Simulation summary

r2SCAN+rVV10 predicts that ZnMnS2 in P-4m2 (temperature: 300) has a Γ_4ph/Γ_total of heat-carrying phonons at room temperature (r2SCAN, BTE) of 26.0 % and a phonon mean free path at which the normalized cumulative κL reaches 0.5 (BTE with r2SCAN, T = 300 K) of 204.0 nm.